Simulation summary

TiVB2 in P4/mmm, on the lattice of TiVC2 / r2SCAN / phonon-limited resistivity at 300 K: 4.9 μΩ cm
Ba4Hg2P in P4/mmm / PBEsol / logarithmic mean energy of the phonons that couple: 6.6 meV / London penetration depth without defects: 85 nm / coherence length without defects: 279 nm / spread of the superconducting gap over the Fermi surface: 46 % / product of λ and the phonons' mean square energy: 43 meV²
K3LiO6Pb2 in C2/m / r²SCAN+rVV10 / bulk modulus: 79 GPa
Co4LiY in F-43m / r2SCAN / largest atomic moment: 1.79 μB / magnetisation: 0.81 T / size of the spin polarisation at Fermi level: 65 % / lead of parallel spins over the best other order: 113.2 meV per magnetic atom